DFT results

r²SCAN+rVV10 predicts that BaGeN2 (I-42d) has a net moment per formula unit of 0.00 μB. r²SCAN+rVV10 predicts that CsTaSeF4 (P4, #75) has a net moment per formula unit of 0.00 μB. r2SCAN gives In2RuVO8 (P2/c) a net moment per formula unit of 0.00 μB. PBEsol predicts that MnPtNi6 (Pmm2, #25) (remark: another spin order may be lower) has a net moment per formula unit of 7.38 μB. r2SCAN gives Hf20Si12B (P2/m, #10) a net moment per formula unit of 0.00 μB. r2SCAN predicts that K2Si4O9 (P63/m) has a net moment per formula unit of 0.00 μB. r2SCAN predicts that In7Ge3 (I-4m2, #119) has a net moment per formula unit of 0.00 μB. r²SCAN+rVV10 gives InSiPS2 (Cc) a net moment per formula unit of 0.00 μB. r2SCAN gives TcN (P63/mmc, #194) a net moment per formula unit of 0.00 μB. r2SCAN gives Sc16Co24NiIr7 (C2/m, #12) a net moment per formula unit of 0.00 μB. r²SCAN+rVV10 gives SrSn2P2 (R-3m, #166) a net moment per formula unit of 0.00 μB. BEEF-vdW gives Mg2Mn3O8 (P63mc) a net moment per formula unit of 9.00 μB. r²SCAN+rVV10 gives Bi24PdSb7S48 (P1, #1) (remark: the magnetic order is undecided) a net moment per formula unit of 1.00 μB. r2SCAN gives Mg2Rh3Be (Cmmm, #65) a net moment per formula unit of 0.00 μB. r2SCAN predicts that Ti4Rh3Cu4 (Immm, #71) has a net moment per formula unit of 0.00 μB. r²SCAN+rVV10 predicts that ScVMoO7 (Pnma) has a net moment per formula unit of 0.00 μB. r2SCAN gives In4AsP3 (Amm2) a net moment per formula unit of 0.00 μB. r2SCAN predicts that Ta2GeB3 (Cmcm) has a net moment per formula unit of 0.00 μB. r2SCAN gives Mg7ReO6(O2)5 (P1) a net moment per formula unit of 1.00 μB. r2SCAN gives Co6InO8 (Fm-3m, #225) (remark: another spin order may be lower) a net moment per formula unit of 7.00 μB. r2SCAN gives ThPaSbTe (P4/nmm, #129) a net moment per formula unit of 0.00 μB. r2SCAN gives Nd2ReC2 (Pnma) (remark: 4f moments left out) a net moment per formula unit of 0.00 μB. r2SCAN gives elpasolite K2NaScF6 (Fm-3m) a net moment per formula unit of 0.00 μB. HSE06 gives Fe5Pt4Ni (Pmmm, #47) a net moment per formula unit of 18.54 μB.